Calculated properties

| formula | space group | functional | result |
|---|---|---|---|
| VWN2 | P-62m | DFT-LDA | conventional cell volume 108.4 Å³; number of atoms in the cell 12 |
| Hg₃Cd₄Te₆I₂ | P3m1 | r²SCAN | conventional cell volume (30 atoms) 1101 Å³ |